compound	space group	theory	phonon energy at which the cumulative resistivity at 77 K reaches 50% of its total [meV]
CsCl-type RuSi	Pm3̄m, #221	r²SCAN	13